First-principles data

Compound, Method, Electronic part of the relative permittivity at the r²SCAN level
wolframite-type NbO4Sc, r2SCAN meta-GGA, 4.99